- (100)-oriented InAs surface: r²SCAN+rVV10 surface energy 0.87 J/m2 [measured: InAs (F-43m): surface energy 0.43 J/m² (single crystal, (110) face, indentation)]
- 1T'-TaTe2: r²SCAN+rVV10 spin polarisation of the current, negative for the minority spin 0.00 %, root-mean-square Fermi velocity 3.97 10⁵ m/s, lowest plasma frequency of any direction 1.40 eV, resistivity times mean free path 39.7 10⁻¹⁶ Ω m², resistivity times mean free path, along the best axis 19.3 10⁻¹⁶ Ω m², resistivity times mean free path, along the worst axis 88.5 10⁻¹⁶ Ω m²
- SnxSi1−xSe2 (x = 0.636) (space group #164), random alloy: hybrid DFT (HSE06) calculated band gap 1.05 eV
- Rb2ZnF6 (space group #225): DFT (r2SCAN) lowest optical phonon at the zone centre (negative if imaginary) 87.63 cm⁻¹